Calculated properties

With r2SCAN+rVV10, we obtain for B1 BaTe a vibrational Helmholtz free energy at 50 K of 13 meV/atom, a vibrational Helmholtz free energy at 100 K of 4 meV/atom, a vibrational Helmholtz free energy at 200 K of -29 meV/atom, a vibrational Helmholtz free energy at 298 K of -75 meV/atom, a vibrational Helmholtz free energy at 600 K of -261 meV/atom and a vibrational Helmholtz free energy at 1000 K of -567 meV/atom.
With r2SCAN, we obtain for Ba3CaSn2 (space group Ibam) a vibrational Helmholtz free energy at 50 K of 14 meV/atom, a vibrational Helmholtz free energy at 100 K of 4 meV/atom, a vibrational Helmholtz free energy at 200 K of -30 meV/atom, a vibrational Helmholtz free energy at 298 K of -77 meV/atom, a vibrational Helmholtz free energy at 600 K of -264 meV/atom and a vibrational Helmholtz free energy at 1000 K of -572 meV/atom.
Calculations on EuFeTeO6 (space group P-31c) with r2SCAN+U yield a vibrational Helmholtz free energy at 50 K of 67 meV/atom, a vibrational Helmholtz free energy at 100 K of 65 meV/atom, a vibrational Helmholtz free energy at 200 K of 56 meV/atom, a vibrational Helmholtz free energy at 298 K of 40 meV/atom, a vibrational Helmholtz free energy at 600 K of -46 meV/atom and a vibrational Helmholtz free energy at 1000 K of -216 meV/atom.
Calculations on Cs4Bi2MnCl12 (space group R-3m) with r2SCAN+U+rVV10 yield a vibrational Helmholtz free energy at 50 K of 19 meV/atom, a vibrational Helmholtz free energy at 100 K of 11 meV/atom, a vibrational Helmholtz free energy at 200 K of -20 meV/atom, a vibrational Helmholtz free energy at 298 K of -62 meV/atom, a vibrational Helmholtz free energy at 600 K of -236 meV/atom and a vibrational Helmholtz free energy at 1000 K of -527 meV/atom.
With r2SCAN+rVV10, we obtain for In(TeO3)Cl (space group P21/c) a vibrational Helmholtz free energy at 50 K of 55 meV/atom, a vibrational Helmholtz free energy at 100 K of 53 meV/atom, a vibrational Helmholtz free energy at 200 K of 39 meV/atom, a vibrational Helmholtz free energy at 298 K of 18 meV/atom, a vibrational Helmholtz free energy at 600 K of -87 meV/atom and a vibrational Helmholtz free energy at 1000 K of -282 meV/atom.
Calculations on LiCrS2 (space group P-3m1) with r2SCAN yield a vibrational Helmholtz free energy at 50 K of 47 meV/atom, a vibrational Helmholtz free energy at 100 K of 46 meV/atom, a vibrational Helmholtz free energy at 200 K of 36 meV/atom, a vibrational Helmholtz free energy at 298 K of 17 meV/atom, a vibrational Helmholtz free energy at 600 K of -83 meV/atom and a vibrational Helmholtz free energy at 1000 K of -273 meV/atom.
Calculations on Mg6NiMnO8 (space group P4/mmm) with r2SCAN+U yield a vibrational Helmholtz free energy at 50 K of 69 meV/atom, a vibrational Helmholtz free energy at 100 K of 68 meV/atom, a vibrational Helmholtz free energy at 200 K of 63 meV/atom, a vibrational Helmholtz free energy at 298 K of 50 meV/atom, a vibrational Helmholtz free energy at 600 K of -23 meV/atom and a vibrational Helmholtz free energy at 1000 K of -177 meV/atom.
With r2SCAN, we obtain for BaPtAsO6 (space group P312) a vibrational Helmholtz free energy at 50 K of 67 meV/atom, a vibrational Helmholtz free energy at 100 K of 65 meV/atom, a vibrational Helmholtz free energy at 200 K of 55 meV/atom, a vibrational Helmholtz free energy at 298 K of 37 meV/atom, a vibrational Helmholtz free energy at 600 K of -52 meV/atom and a vibrational Helmholtz free energy at 1000 K of -226 meV/atom.
With r2SCAN+rVV10, we obtain for K3Y2ScS6 (space group C2/m) a vibrational Helmholtz free energy at 50 K of 34 meV/atom, a vibrational Helmholtz free energy at 100 K of 32 meV/atom, a vibrational Helmholtz free energy at 200 K of 15 meV/atom, a vibrational Helmholtz free energy at 298 K of -11 meV/atom, a vibrational Helmholtz free energy at 600 K of -136 meV/atom and a vibrational Helmholtz free energy at 1000 K of -360 meV/atom.
Calculations on CsCl-type MgRh (space group Pm-3m) with r2SCAN yield a vibrational Helmholtz free energy at 50 K of 38 meV/atom, a vibrational Helmholtz free energy at 100 K of 35 meV/atom, a vibrational Helmholtz free energy at 200 K of 19 meV/atom, a vibrational Helmholtz free energy at 298 K of -7 meV/atom, a vibrational Helmholtz free energy at 600 K of -127 meV/atom and a vibrational Helmholtz free energy at 1000 K of -346 meV/atom.
With r2SCAN+rVV10, we obtain for Zr2Br3Cl3 (space group P-62m) a vibrational Helmholtz free energy at 50 K of 27 meV/atom, a vibrational Helmholtz free energy at 100 K of 21 meV/atom, a vibrational Helmholtz free energy at 200 K of -3 meV/atom, a vibrational Helmholtz free energy at 298 K of -38 meV/atom, a vibrational Helmholtz free energy at 600 K of -188 meV/atom and a vibrational Helmholtz free energy at 1000 K of -446 meV/atom.
Calculations on Zn2AlAsO6 (space group C2/c) with r2SCAN yield a vibrational Helmholtz free energy at 50 K of 77 meV/atom, a vibrational Helmholtz free energy at 100 K of 76 meV/atom, a vibrational Helmholtz free energy at 200 K of 69 meV/atom, a vibrational Helmholtz free energy at 298 K of 56 meV/atom, a vibrational Helmholtz free energy at 600 K of -19 meV/atom and a vibrational Helmholtz free energy at 1000 K of -171 meV/atom.
With r2SCAN, we obtain for La2Hf2O5Se2 (space group I4/mmm) a vibrational Helmholtz free energy at 50 K of 48 meV/atom, a vibrational Helmholtz free energy at 100 K of 46 meV/atom, a vibrational Helmholtz free energy at 200 K of 31 meV/atom, a vibrational Helmholtz free energy at 298 K of 8 meV/atom, a vibrational Helmholtz free energy at 600 K of -103 meV/atom and a vibrational Helmholtz free energy at 1000 K of -308 meV/atom.
With r2SCAN+rVV10, we obtain for Hg2CdS3 (space group Cc) a vibrational Helmholtz free energy at 50 K of 26 meV/atom, a vibrational Helmholtz free energy at 100 K of 18 meV/atom, a vibrational Helmholtz free energy at 200 K of -10 meV/atom, a vibrational Helmholtz free energy at 298 K of -49 meV/atom, a vibrational Helmholtz free energy at 600 K of -210 meV/atom and a vibrational Helmholtz free energy at 1000 K of -484 meV/atom.
Calculations on CrW2Te2Se4 (space group Pc) with r2SCAN+rVV10 yield a vibrational Helmholtz free energy at 50 K of 31 meV/atom, a vibrational Helmholtz free energy at 100 K of 27 meV/atom, a vibrational Helmholtz free energy at 298 K of -21 meV/atom, a vibrational Helmholtz free energy at 600 K of -155 meV/atom and a vibrational Helmholtz free energy at 1000 K of -392 meV/atom.
Calculations on epsilon1-Cu3Ge (space group Pmmn) with r2SCAN yield a vibrational Helmholtz free energy at 50 K of 27 meV/atom, a vibrational Helmholtz free energy at 100 K of 23 meV/atom, a vibrational Helmholtz free energy at 200 K of 2 meV/atom, a vibrational Helmholtz free energy at 298 K of -30 meV/atom, a vibrational Helmholtz free energy at 600 K of -171 meV/atom and a vibrational Helmholtz free energy at 1000 K of -418 meV/atom.
Calculations on WMo (space group Cmmm) with r2SCAN yield a vibrational Helmholtz free energy at 50 K of 33 meV/atom, a vibrational Helmholtz free energy at 100 K of 31 meV/atom, a vibrational Helmholtz free energy at 200 K of 15 meV/atom, a vibrational Helmholtz free energy at 298 K of -11 meV/atom, a vibrational Helmholtz free energy at 600 K of -135 meV/atom and a vibrational Helmholtz free energy at 1000 K of -358 meV/atom.
With r2SCAN+rVV10, we obtain for Cs2Po (space group Fm-3m) a vibrational Helmholtz free energy at 50 K of 4 meV/atom, a vibrational Helmholtz free energy at 100 K of -11 meV/atom, a vibrational Helmholtz free energy at 200 K of -59 meV/atom, a vibrational Helmholtz free energy at 298 K of -118 meV/atom, a vibrational Helmholtz free energy at 600 K of -347 meV/atom and a vibrational Helmholtz free energy at 1000 K of -711 meV/atom.
With r2SCAN+rVV10, we obtain for PtSeS (space group P3m1) a vibrational Helmholtz free energy at 50 K of 38 meV/atom, a vibrational Helmholtz free energy at 100 K of 35 meV/atom, a vibrational Helmholtz free energy at 200 K of 20 meV/atom, a vibrational Helmholtz free energy at 298 K of -5 meV/atom, a vibrational Helmholtz free energy at 600 K of -124 meV/atom and a vibrational Helmholtz free energy at 1000 K of -341 meV/atom.
With r2SCAN, we obtain for AgZnGaF6 (space group P-31c) a vibrational Helmholtz free energy at 50 K of 47 meV/atom, a vibrational Helmholtz free energy at 100 K of 44 meV/atom, a vibrational Helmholtz free energy at 200 K of 29 meV/atom, a vibrational Helmholtz free energy at 298 K of 5 meV/atom, a vibrational Helmholtz free energy at 600 K of -107 meV/atom and a vibrational Helmholtz free energy at 1000 K of -314 meV/atom.
Calculations on double perovskite La2ZnTiO6 with r2SCAN yield a vibrational Helmholtz free energy at 50 K of 56 meV/atom, a vibrational Helmholtz free energy at 100 K of 54 meV/atom, a vibrational Helmholtz free energy at 200 K of 43 meV/atom, a vibrational Helmholtz free energy at 298 K of 24 meV/atom, a vibrational Helmholtz free energy at 600 K of -73 meV/atom and a vibrational Helmholtz free energy at 1000 K of -259 meV/atom.